1. MgAu2F8 (P21/c): HSE06 calculated band gap 4.18 eV
2. HfZrTaS6 (R3): optB88-vdW calculated band gap 0.00 eV
3. Al4Se3S3 (Cm): PBEsol+D3(BJ) calculated band gap 1.46 eV
4. CsPuTe2 (R-3m): r2SCAN+rVV10 calculated band gap 0.13 eV